Compound  Symmetry  Method  Result
HgCd2SeS2  Cmc21  r2SCAN+rVV10  mean onsite force constant of the mercury atoms 70 N/m; mean onsite force constant of the cadmium atoms 94 N/m; mean onsite force constant of the selenium atoms 116 N/m; mean onsite force constant of the sulfur atoms 123 N/m
barium dititanate  C2  DFT-r2SCAN  mean onsite force constant of the barium atoms 109 N/m; mean onsite force constant of the titanium atoms 382 N/m; mean onsite force constant of the oxygen atoms 199 N/m
Pt3Ga7  Im-3m  DFT-r2SCAN  mean onsite force constant of the platinum atoms 177 N/m; mean onsite force constant of the gallium atoms 96 N/m
koettigite (Zn3(AsO4)2·8H2O)  -  r2SCAN+rVV10  mean onsite force constant of the zinc atoms 150 N/m; mean onsite force constant of the hydrogen atoms 249 N/m; mean onsite force constant of the arsenic atoms 782 N/m; mean onsite force constant of the oxygen atoms 401 N/m
CdAl4Sb4S  R3m  r2SCAN+rVV10  mean onsite force constant of the cadmium atoms 71 N/m; mean onsite force constant of the aluminum atoms 144 N/m; mean onsite force constant of the antimony atoms 151 N/m; mean onsite force constant of the sulfur atoms 114 N/m
NiAs-type titanium monoantimonide  -  DFT-r2SCAN  mean onsite force constant of the titanium atoms 122 N/m; mean onsite force constant of the antimony atoms 141 N/m
Ba10MnRu4O20  I4/mmm  r2SCAN+U  mean onsite force constant of the barium atoms 109 N/m; mean onsite force constant of the manganese atoms 283 N/m; mean onsite force constant of the ruthenium atoms 395 N/m; mean onsite force constant of the oxygen atoms 119 N/m
LiAuI4  P21/c  r2SCAN+rVV10  mean onsite force constant of the lithium atoms 16 N/m; mean onsite force constant of the gold atoms 169 N/m; mean onsite force constant of the iodine atoms 65 N/m
Ca4VF10  C2/m  r2SCAN+U  mean onsite force constant of the calcium atoms 143 N/m; mean onsite force constant of the vanadium atoms 160 N/m; mean onsite force constant of the fluorine atoms 94 N/m
lithium tetrafluoroaurate  C2/c  DFT-r2SCAN  mean onsite force constant of the lithium atoms 50 N/m; mean onsite force constant of the gold atoms 574 N/m; mean onsite force constant of the fluorine atoms 152 N/m
ZnBeTe2  Pmn21  r2SCAN+rVV10  mean onsite force constant of the zinc atoms 96 N/m; mean onsite force constant of the beryllium atoms 97 N/m; mean onsite force constant of the tellurium atoms 137 N/m
BaPdRhO6  P312  DFT-r2SCAN  mean onsite force constant of the barium atoms 72 N/m; mean onsite force constant of the palladium atoms 548 N/m; mean onsite force constant of the rhodium atoms 579 N/m; mean onsite force constant of the oxygen atoms 198 N/m